DFT results

compound, symmetry, theory, result
magnesium manganese ruthenium carbide (MgMnRu2C), "P4/mmm, No. 123", r2SCAN meta-GGA, cell volume V 64.85 Å³; number of formula units Z 1
iron oxide (Fe2O3), "R-3c, No. 167", MACE-MPA-0 (machine-learned potential), "unit cell volume (hexagonal axes, Z = 6) 327.2 Å³"
magnesium nickel germanide (Mg3Ni2Ge), "Fd-3m, No. 227", r2SCAN meta-GGA, unit cell volume (Z = 16) 1473 Å³; volume per atom 15.34 Å³
lanthanum zinc platinum oxide (La2ZnPtO6), "C2/m, No. 12", r2SCAN meta-GGA, conventional cell volume 252.0 Å³; number of formula units Z 2
MgGeN2, "P3m1, No. 156", DFT (PBEsol), volume of the unit cell 47.88 Å³; number of formula units Z 1; volume per atom 11.97 Å³
CH8N4O4Te, P-1, rVV10, unit cell volume 343.3 Å³; number of atoms in the cell 36
Ga2NAs, "P3m1, No. 156", DFT (PBE), unit cell volume 140.5 Å³; number of formula units Z 2
Co4O(PO4)2Cl, "P-1, No. 2", r²SCAN+U, volume of the unit cell (Z = 2) 390.1 Å³; volume per atom 12.19 Å³